Calculated properties

DFT (PBEsol) predicts that W2SiGe3 (Amm2) has a longitudinal wave speed cL in a polycrystal of 5.948 km s⁻¹, a transverse sound velocity vt of the polycrystalline aggregate of 3.691 km s⁻¹ and an elastic Debye temperature θD of 496.6 K.
r²SCAN with HSE06 band edges predicts that N on O's site in CaAl2O4 (P21/m) (site 2e at 0.14 0.25 0.07) (remark: further charges may be stable) has a no. of unpaired electrons for defect charge +3 of 0.00, a no. of unpaired electrons for defect charge +1 of 2, a no. of unpaired electrons for defect charge 0 of 1 and a no. of unpaired electrons for defect charge -1 of 0.00.
r²SCAN with spin–orbit coupling gives hole transport in Pd₅SnSi (P4/mmm) (remark: The undoped crystal's own electrons and holes change the coefficient by 10 μV/K or more up to 10²⁰ per cm³ at 300 K, up to 10²¹ at 600 K and up to 10²¹ at 900 K, and the second set's often at heavier doping and lower temperature too. Those values hang on the overlap, and on giving electrons and holes the same relaxation time) a Seebeck coefficient α for a doping density of 1e+18/cm³ at 900 K of 9 μV/K, a Seebeck coefficient α for a doping density of 1e+19/cm³ at 900 K of 9 μV/K, a Seebeck coefficient α for a doping density of 1e+20/cm³ at 900 K of 10 μV/K and a Seebeck coefficient α for a doping density of 1e+21/cm³ at 900 K of 18 μV/K.
r2SCAN meta-GGA predicts that Zr₅AlPb₂ (I4/mcm) has a net magnetic moment μ of 0.1 μB/atom.
PET-OMat-S (machine-learned potential) predicts that rocksalt CdO (+2% (001) biaxial strain) has an energy relative to the unstrained structure of 4.999 meV/atom and a mean in-plane stress σ∥ (positive = tensile) of 2.831 GPa.
r2SCAN meta-GGA gives Ag2HgSnS2Se2 (C2) a mean Se–neighbor distance (4 nearest neighbors) of 2.646 Å.
r²SCAN+rVV10 gives Nb₃WS₈ (R3m) a bulk modulus B of 55 GPa.
r²SCAN+rVV10 with HSE06 band edges predicts that N_Te in BiSiTe₃ (R3̄) (growth conditions most conducive to defect formation) has a formation energy at the VBM for charge state 0 of 3.73 eV and a formation energy at the VBM for charge state -1 of 3.75 eV.
r2SCAN meta-GGA predicts that Ca₂Pt₂Al (Immm) has a mean atomic volume of 21 Å^3/atom.
r²SCAN+rVV10 predicts that Ba₂SrPt (Cmcm) has a N(EF) including spin-orbit coupling of 0.60 per eV per atom.
rVV10 gives PdGe2TeS4Se (P1) (on the lattice of PdPt2TeS4Se) a min. optical phonon freq. at Γ (imag. as negative) of 79.87 cm^-1.
r2SCAN meta-GGA gives MgTiPd₆ (P4/mmm) an energy width ΔE of the hyperbolic window of 0.00 eV and an interband ε2 averaged over 800–2500 nm of 26.
r2SCAN meta-GGA gives Li₄Ca₂MgSi₂N₆ (C2/m) a r.m.s. amplitude of vibration of lithium parallel to the a axis at 298 K of 0.105 Å, a root-mean-square displacement of lithium atoms along b at 298 K of 0.111 Å, a root-mean-square displacement of lithium along the c axis at 298 K of 0.098 Å, a r.m.s. amplitude of vibration of calcium parallel to the a axis at 298 K of 0.069 Å, a root-mean-square displacement of calcium atoms along b at 298 K of 0.069 Å and a root-mean-square displacement of calcium along the c axis at 298 K of 0.071 Å.
HSE06 hybrid DFT predicts that GaAsS₄ (I4̄) has a theoretical lowest direct bandgap of 3.22 eV.
r2SCAN meta-GGA gives La₃Ag₂Al (P4/mmm) a DOS(EF) of 0.86 per eV per atom.
HSE06 hybrid DFT gives Fe₂(SeO₄)₃ (R3̄) a theoretical band gap Eg of 4.0 eV.